Calculated properties

Formula  Symmetry  Case  Method  Mean atomic volume [Å³/atom]
Pt7Ni3  C2/m  spins alternating (010) planes  r2SCAN  14.1